HfZrTiSi4SbSe (Amm2) / r²SCAN, harmonic, at constant volume / constant-volume heat capacity at 298 K (r2SCAN, harmonic approximation) 201.6 J/(mol K)
double perovskite OsZnBa2O6 / r2SCAN / E_hull 0.0 meV per atom / crystal binding energy relative to isolated atoms 5.22 eV per atom / DOS at EF 0.54 per eV per atom / unrenormalized Sommerfeld coefficient γ0 12.8 mJ/(mol K²) / crystal density 7.85 g/cm³ / ΔHf (incl. SOC) -2.153 eV per atom
VNi2Ir (I-4m2) / r2SCAN / E_hull 1 meV per atom / crystal binding energy relative to isolated atoms 5.61 eV per atom / DOS at EF 0.75 per eV per atom / unrenormalized Sommerfeld coefficient γ0 7.04 mJ/(mol K²) / crystal density 12.5 g/cm³ / ΔHf (incl. SOC) -0.337 eV per atom
calcite-type GaBO3 (R-3c) / r2SCAN / mean coefficient of linear thermal expansion at T = 300 K 5.747 10⁻⁶/K / overall Grueneisen parameter (T = 300 K) 1.240 / heat capacity at 300 K under constant pressure 75.80 J/(mol K) / entropy (298.15 K) 60.30 J/(mol K)
ordered NbTe1.5Se0.5 (P-6m2) / r²SCAN+rVV10 / E_hull 27 meV per atom / crystal binding energy relative to isolated atoms 4.60 eV per atom / DOS at EF 0.40 per eV per atom / unrenormalized Sommerfeld coefficient γ0 2.85 mJ/(mol K²) / crystal density 6.79 g/cm³ / ΔHf (incl. SOC) -0.638 eV per atom
Ag2SiS3 (P2_1/c) / PBEsol, quasi-harmonic to first order, at constant pressure, with the electrons' part, if any / molar heat capacity Cp at 300 K using the PBEsol functional 135.6 J/(mol K)
Ti2HfGa5 intermetallic (I4mm), on the lattice of Sc2HfGa5 / PBEsol+DMFT / Sommerfeld parameter γ 13.760 mJ/(mol K²)
vanadium(IV) sulfide (VS2) (R-3m), on the lattice of NbS2 / PBEsol+DMFT / Sommerfeld parameter γ 18.480 mJ/(mol K²)
Heusler MnCo2Si (Fm-3m) / r2SCAN / Cv (T = 50 K) 7.2 J/(mol K) / Cv (T = 100 K) 36.8 J/(mol K) / Cv (T = 200 K) 74.4 J/(mol K) / Cv (T = 298 K) 86.8 J/(mol K) / Cv (T = 600 K) 96.4 J/(mol K) / Cv (T = 1000 K) 98.4 J/(mol K)
TaZn2Ga4 intermetallic (I4/mmm) / r2SCAN / E_hull 26 meV per atom / crystal binding energy relative to isolated atoms 3.29 eV per atom / DOS at EF 0.34 per eV per atom / unrenormalized Sommerfeld coefficient γ0 5.60 mJ/(mol K²) / crystal density 8.38 g/cm³ / ΔHf (incl. SOC) -0.111 eV per atom
Cu2InAlSe3S (P1) / r2SCAN / phonon entropy Sph(50 K) 38.4 J/(mol K) / phonon entropy Sph(100 K) 104.0 J/(mol K) / phonon entropy Sph(200 K) 208.0 J/(mol K) / phonon entropy Sph(298 K) 279.2 J/(mol K) / phonon entropy Sph(600 K) 412.8 J/(mol K) / phonon entropy Sph(1000 K) 513.6 J/(mol K)
lanthanum zinc silicide (La2ZnSi2) (P4/mbm) / r2SCAN / E_hull 131 meV per atom / crystal binding energy relative to isolated atoms 4.36 eV per atom / DOS at EF 0.47 per eV per atom / unrenormalized Sommerfeld coefficient γ0 5.50 mJ/(mol K²) / crystal density 5.48 g/cm³
Hf2Mo intermetallic (Cmcm) / PBEsol+DMFT / Sommerfeld parameter γ 8.385 mJ/(mol K²)
barium gallium bismuth arsenide (Ba2GaBiAs) (P2_1/m) / r²SCAN+rVV10 / E_hull 68 meV per atom / crystal binding energy relative to isolated atoms 3.60 eV per atom / DOS at EF 0.43 per eV per atom / unrenormalized Sommerfeld coefficient γ0 5.15 mJ/(mol K²) / crystal density 5.86 g/cm³ / ΔHf (incl. SOC) -0.976 eV per atom
Y4Mg3In (R-3m) / r2SCAN / E_hull 0.0 meV per atom / crystal binding energy relative to isolated atoms 3.27 eV per atom / DOS at EF 0.92 per eV per atom / unrenormalized Sommerfeld coefficient γ0 17.28 mJ/(mol K²) / crystal density 4.14 g/cm³
glassy Si0.81Al0.19O1.91 / r²SCAN+rVV10 (remark: a learned potential made the glass) / phonon entropy at 300 K 1.71 k_B per atom / zero point energy EZP 103 meV per atom